derived from the RPA on formation and cohesion (on r2SCAN's orbitals) gives Ba2LaTaO6 (space group P21/c) a formation energy per oxygen atom in the random phase approximation of -5.58 eV.